lanthanum tungsten oxide (La2WO6) (P212121) by r2SCAN → vibrational free energy (50 K) 60 meV/atom, vibrational free energy (100 K) 58 meV/atom, vibrational free energy (200 K) 46 meV/atom, vibrational free energy (298 K) 27 meV/atom, vibrational free energy (600 K) -70 meV/atom, vibrational free energy (1000 K) -255 meV/atom